| formula | symmetry | functional | exfoliation energy [meV/Å²] | exfoliation energy without the dispersion term [meV/Å²] |
|---|---|---|---|---|
| V3Te4Se2 | C2/m | r2SCAN+rVV10 | 27.3 | 9.18 |